Crystal, Space group, Functional, Volume of the unit cell [Å³], Number of formula units Z
α′-gallium sesquisulfide, "Cc, monoclinic", PET-OMat-S (machine-learned potential), 458.3, 4
filled skutterudite CeFe4P12, Im-3, HSEsol, 450.5, 2